Ba2SrIn (space group #99)
functional: DFT-r2SCAN
unscreened plasma frequency: 2.29 eV
square root of the mean-square Fermi velocity: 5.34 ×10⁵ m/s
figure of merit ρ0λ: 52.3 ×10⁻¹⁶ Ω m²
lowest Drude plasma frequency: 0.27 eV
maximum plasma energy ħω_p: 2.80 eV
ρ × λ (best axis): 35.0 ×10⁻¹⁶ Ω m²

K2NiF4-type Rb2NiF4
functional: r²SCAN+U
phonon contribution to the Helmholtz free energy (T = 50 K): 37 meV atom⁻¹
phonon contribution to the Helmholtz free energy (T = 100 K): 34 meV atom⁻¹
phonon contribution to the Helmholtz free energy (T = 200 K): 17 meV atom⁻¹
phonon contribution to the Helmholtz free energy (T = 298 K): -9 meV atom⁻¹
phonon contribution to the Helmholtz free energy (T = 600 K): -133 meV atom⁻¹
phonon contribution to the Helmholtz free energy (T = 1000 K): -356 meV atom⁻¹

Gd3MoO7 (space group #19)
functional: r²SCAN+U
V/N: 13.4 Å³/atom

Ca2Ir3PtSi4 (space group P-4m2)
functional: DFT-r2SCAN
hyperbolic bandwidth: 0.00 eV
absorptive part ε2 of the interband dielectric function averaged from 800 to 2500 nm: 46

La2MgPd3P4 (space group P-4m2)
functional: DFT-r2SCAN
resistivity × MFP, worst axis: 42.0 ×10⁻¹⁶ Ω m²

CuCrZrS4 (space group #8), T = 300 K
functional: DFT-r2SCAN
phonon thermal conductivity (κph): 3.4 W m-1 K-1
isotope-pure lattice thermal conductivity (LTC): 3.4 W m-1 K-1
phonon thermal conductivity κph in grains of size 100 nm: 2.1 W m-1 K-1
thermal diffusivity due to phonons: 1.8 mm²/s
volumetric heat capacity at constant volume: 1.89 MJ/(m³ K)
heat-capacity-weighted anharmonic phonon linewidth as a percentage of frequency: 3.7

TaOI2 (space group #12), V_O
functional: r²SCAN+rVV10 with HSE06 band edges
zero-phonon line energy E_ZPL for capture of an electron by the defect with charge +2: 0.86 eV
relaxation energy for electron capture in charge state +2: 0.42 eV
mean phonon energy of the q → q − 1 electron-capture transition with q = +2: 57 meV
Huang–Rhys factor (lower bound) for electron capture in the +2 charge state: 7.4
classical barrier for electron capture by multiphonon emission at a center of charge +2: 0.11 eV
luminescence peak if a centre of charge +2 captures an electron radiatively: 0.44 eV

WNiSi (space group Pnma)
functional: DFT-r2SCAN
bulk modulus B: 265 GPa

Th2Hg (space group I4/mcm)
functional: DFT-r2SCAN
density of electronic states at εF: 1.05 per eV per atom

Co3OF5 (space group #8)
functional: r²SCAN+U
mean Bader basin volume V_Bader of Co: 8.8 Å^3
mean Bader basin volume V_Bader of O: 13.0 Å^3
mean Bader basin volume V_Bader of F: 12.4 Å^3

Al2O3 covered by In3Ti
functional: DFT-r2SCAN
remark: a learned potential made the glass; this method failed a lab check: effective work function on HfO₂
effective metal work function: 4.080 eV

HgCdTe2(001) [zincblende (100)] covered by Ag3PS4(100)
functional: r²SCAN+rVV10
work of interfacial separation: 0.52 J m-2
shortest film–substrate distance: 2.68 Å
interface dipole: 0.70 eV

FrGe2F5 (space group #139)
functional: DFT-HSE06
remark: without LO-TO splitting
highest optical phonon frequency at Γ: 245 cm^-1

Zn2TeSe (space group P3m1)
functional: r²SCAN + spin-orbit coupling
remark: The undoped crystal's own electrons and holes change the coefficient by 10 μV/K or more up to 10¹⁸ per cm³ at 900 K, and the second set's often at heavier doping and lower temperature too. Those values hang on the gap, and on giving electrons and holes the same relaxation time. r2SCAN usually makes a gap too narrow. HSE06 gives these bands a gap of 1.21 eV
σa/τ (undoped, 600 K): 0.0015 ×10¹⁸ per Ω m s
σa/τ (undoped, 900 K): 0.034 ×10¹⁸ per Ω m s
intrinsic c-axis conductivity per unit relaxation time (σc/τ) at T = 600 K: 0.0011 ×10¹⁸ per Ω m s
intrinsic c-axis conductivity per unit relaxation time (σc/τ) at T = 900 K: 0.025 ×10¹⁸ per Ω m s

Pb2Mg6Se7S (space group #8)
functional: MACE-MPA-0 (machine-learned potential)
E_f: -1.02 eV per atom

PrP3O9·3H2O (space group #174)
functional: DFT-r2SCAN
electric field gradient Vzz at H: 4.04 ×10²¹ V/m²
asymmetry parameter of the electric field gradient at H: 0.13
magnitude of the H quadrupole coupling constant: 0.279 MHz
highest NQR transition frequency for H: 0.218 MHz
electric field gradient Vzz at P: -8.00 ×10²¹ V/m²
asymmetry parameter of the electric field gradient at P: 0.81

CGeSi3 (space group C2/m), at 4 GPa
functional: DFT-PBEsol
unit cell dimension a: 11.60 Å
length of lattice vector b: 3.466 Å
unit cell dimension c: 8.870 Å
mass per unit volume: 3.581 g/cm^3
avg. NN distance rNN: 2.028 Å
distance from germanium to the closest atom in its first coordination shell: 2.055 Å

V3WIr4 (space group #65)
functional: DFT-r2SCAN
calculated bandgap: 0.00 eV

Pd2Ni13 (space group #2)
functional: PET-OMat-S (machine-learned potential)
E_f: 0.02 eV per atom

C2H8BiGeNS4 (space group #4)
functional: r²SCAN+rVV10
convex hull distance ΔE_hull: 24 meV atom⁻¹
atomization energy per atom: 3.72 eV per atom
mass per unit volume: 3.25 g/cm^3
ΔHf (incl. SOC): -0.295 eV per atom

BiOBr(001) covered by ZrGe2(010)
functional: r²SCAN+rVV10
shortest film–substrate distance: 2.79 Å

NbZn3Al3 (space group #166)
functional: DFT-r2SCAN
unscreened plasma frequency: 5.33 eV
square root of the mean-square Fermi velocity: 9.19 ×10⁵ m/s
figure of merit ρ0λ: 16.3 ×10⁻¹⁶ Ω m²
lowest Drude plasma frequency: 4.58 eV
maximum plasma energy ħω_p: 5.67 eV
ρ × λ (best axis): 14.6 ×10⁻¹⁶ Ω m²

Na3LiTi2F12 (space group #114)
functional: r²SCAN shifted to the HSE06 gap
refractive index extrapolated to infinite wavelength: 1.47
ε∞: 2.17
589 nm refractive index: 1.49
long-wavelength birefringence: 0.002
optical birefringence at 589 nm: 0.002
Abbe number: 52

Rb2KBiF6 (space group #225)
functional: DFT-HSE06
calculated bandgap: 6.13 eV